Simulation summary

monoclinic AlCs3S3 (C2/m); DFT (r2SCAN); net magnetic moment 0.00 μB/formula unit
CrRu2Ir5 (Fmm2); DFT (r2SCAN); magnetic moment 0.00 μB/formula unit
VMn3O8 (R-3m); DFT (PBE) (remark: another spin order may be lower); total spin moment 9.90 μB per formula unit
C15 LaRh2 (Fd-3m); HSE06+D3; total magnetic moment 0.00 μB per formula unit
Cs2AgCrBr6 (Fm-3m); r²SCAN+U+rVV10; total spin moment 0.00 μB per formula unit
KAs4O6Br (P6/mmm); rev-vdW-DF2; net moment per formula unit 0.00 μB
1T-VS2 (P-3m1); DFT-LDA; magnetic moment 0.00 μB/formula unit
trigonal Cu2NaTe2 (P-3m1); r²SCAN+rVV10; magnetic moment per formula unit 0.00 μB
CrTi3N4 (Pm-3m); DFT (PBE); total spin moment 2.25 μB per formula unit
monoclinic NdBaON (P21/c); DFT (PBE) (remark: 4f moments left out); total spin moment 0.00 μB per formula unit
NaCl-type PuP; DFT-LDA; total spin moment per formula unit 4.83 μB
hexagonal GaInO3 (P63/mmc); hybrid DFT (HSE06); magnetic moment per formula unit 0.00 μB